Simulation summary

HfZr2N3 (space group Immm) | PET-OMat-S (machine-learned potential) | cell volume V: 143.7 Å³ | number of formula units Z: 2
Ga4TeSe3 (space group Cm) | PET-OMat-S+D3(BJ) (machine-learned potential) | volume of the unit cell: 832.0 Å³ | number of formula units Z: 4 | volume per atom: 26.00 Å³
cooperite (PtS) | LAK | cell volume (Z = 2): 77.72 Å³
AlGaAs2 (space group P4/mmm) | PET-OMat-S (machine-learned potential) | unit cell volume: 76.32 Å³ | number of formula units Z: 1 | volume per atom: 19.08 Å³
potassium gold chloride (K2AuCl4) (space group P4/mmm) | r2SCAN+rVV10 | unit-cell volume: 202.0 Å³ | number of atoms in the cell: 7
ThCr2Si2-type LaCo2P2 (space group I4/mmm) | DFT (PBEsol) | unit-cell volume (Z = 2): 154.7 Å³
scandium titanium gallium carbide (Sc2TiGaC) (space group P4/mmm) | DFT (PBEsol) | cell volume: 80.69 Å³ | number of atoms in the cell: 5
C7H4Br2O (space group P21/m) | r2SCAN+rVV10 | cell volume V: 349.3 Å³ | number of formula units Z: 2
Hg3Bi (space group Fm-3m) | DFT (PBEsol) | unit cell volume (Z = 4): 400.0 Å³
nickel rhenium fluoride (NiReF6) (space group Fm-3m) | r2SCAN+U | unit cell volume (Z = 4): 490.9 Å³
bismuth indium oxide (BiInO3) (space group Pcca) | SevenNet-l3i5 (machine-learned potential) | unit-cell volume: 328.0 Å³ | number of atoms in the cell: 20 | volume per atom: 16.40 Å³
cesium rubidium yttrium fluoride (Cs2RbYF6) (space group Fm-3m) | r2SCAN meta-GGA | cell volume: 899.2 Å³ | number of formula units Z: 4
Ca9Te2Se (space group C2/m) | HSE06 hybrid DFT | unit cell volume (Z = 2): 940.8 Å³
K3LiU3S8 (space group R-3m) | r2SCAN+rVV10 | cell volume (hexagonal axes, 45 atoms): 1214 Å³ | volume per atom: 26.98 Å³
AlIn3Si2S2 (space group C2) | MACE-MPA-0 (machine-learned potential) | unit cell volume: 412.3 Å³ | number of formula units Z: 2
Ca-Cu-In compound CaCu4In (space group F-43m) | r2SCAN meta-GGA | cell volume: 371.0 Å³ | number of formula units Z: 4
calcium copper silicide (CaCuSi) (space group P-6m2) | r2SCAN+rVV10 | unit cell volume (Z = 1): 59.37 Å³
orthorhombic CsPbCl3 (space group Pnma) | DFT (PBE) | volume of the unit cell: 709.2 Å³ | number of formula units Z: 4
manganese indium tin selenide (MnInSn2Se5) (space group Cmc21) | r2SCAN+rVV10 | conventional cell volume: 951.8 Å³ | number of atoms in the cell: 36
monoclinic Cu2GeS3 | r2SCAN-L | unit cell volume: 444.7 Å³ | number of atoms in the cell: 24 | volume per atom: 18.53 Å³
La3Zr3In2C2 (space group P-4m2) | MACE-MPA-0 (machine-learned potential) | volume of the unit cell: 230.8 Å³ | number of atoms in the cell: 10 | volume per atom: 23.08 Å³
Y2ZnSiN4 (space group Pm) | PET-OMat-S+D3(BJ) (machine-learned potential) | conventional cell volume (Z = 1): 119.2 Å³
LiMnPO4 (space group Fdd2) | PW91 (remark: not the ground state) | conventional cell volume: 610.1 Å³ | number of formula units Z: 8
AuSiP (space group R3m) | r2SCAN+rVV10 | unit cell volume (hexagonal axes, Z = 3): 180.5 Å³